## Al$_{2}$AgCl$_{8}$ (C2/m)
r²SCAN+rVV10 results
remark: the magnetic order is undecided
net magnetic moment: 0.00 μB/formula unit